Computed values

crystal & symmetry & system & expt. & theory & result \\
\hline
wurtzite ZnS & P63mc & - & - & Stillinger-Weber (force field) & lowest optical phonon at the zone centre (negative if imaginary) 84.92 cm⁻¹ \\
Sr2BrCl3 & Pn-3m & - & - & r²SCAN+rVV10 & density 3.41 g/cm³; energy above competing phases 31 meV/atom; cohesive energy 4.33 eV/atom \\
CuAlTe2 & I-42d & - & - & DFT-r2SCAN & energy of formation -0.4 eV per atom \\
CrO(SeO4) & C2/c & - & - & r²SCAN+rVV10 & volume 12 Å³ per atom \\
NiS3 & P21, no. 4 & - & - & DFT-PBE & energy of formation -0.2 eV per atom \\
NaSnF3 & R3c, no. 161 & - & - & rev-vdW-DF2 & volume 17 Å³ per atom \\
Sc2GaAlO6 & Cm, no. 8 & - & - & DFT-r2SCAN & energy of formation -3.2 eV per atom \\
K2Co(CO3)2 & C2/m, no. 12 & - & - & r²SCAN+rVV10 & volume 12 Å³ per atom \\
Cu3Au-type Pt3Sn & - & at 4 GPa & Pt3Sn (ordered Cu3Au type, Pm-3m) at ambient pressure: a = 3.993 Å & DFT-PBEsol & lattice constant a 3.984 Å; density 18.48 g/cm³; mean distance to the nearest neighbour 2.817 Å; shortest distance from Sn to its first shell of neighbours 2.817 Å; longest distance from Sn to its first shell of neighbours 2.817 Å; change in volume -1.652 % \\
ZrS & P4/nmm, no. 129 & +2.25% shear strain between [100] and [001] & - & PET-OMat-S (machine-learned potential) & energy relative to the unstrained cell 0.291 meV/atom; shear stress 0.148 GPa \\
zinc-blende GaN & - & - & GaN (P63mc): formation enthalpy -37.7 kcal/mol (N2 equilibrium pressure) & DFT-r2SCAN & energy of formation -0.6 eV per atom \\
wurtzite ZnSe & P63mc, no. 186 & - & ZnSe (zincblende, F-43m): hole mass 0.6 m_e (300 K) & DFT-PBE & hole mass (harmonic mean over directions) 0.256 m_e \\